According to r2SCAN, Sc5Ta (Amm2) has a net spin moment (with spin-orbit coupling) of 1.35 μB per formula unit.

According to r2SCAN, Ca2Ir3O8 (R-3m) has a net spin moment (with spin-orbit coupling) of 0.67 μB per formula unit.

At the r2SCAN level, Hf2Fe12P7 (P-6) shows a net spin moment (with spin-orbit coupling) of 0.27 μB per formula unit.

At the r2SCAN level, K6Hg3F14 (P3) shows a net spin moment (with spin-orbit coupling) of 1.96 μB per formula unit.

At the r2SCAN level, HfRu5Ga4 (P4/mmm) shows a net spin moment (with spin-orbit coupling) of 0.67 μB per formula unit.

According to r2SCAN, Ni13Ir3 (Amm2) has a net spin moment (with spin-orbit coupling) of 11.20 μB per formula unit.

At the r2SCAN level, Ta3WRu2 (P4/mmm) shows a net spin moment (with spin-orbit coupling) of 0.25 μB per formula unit.

According to r²SCAN+rVV10, AgI2Cl4 (Imm2) has a net spin moment (with spin-orbit coupling) of 0.17 μB per formula unit.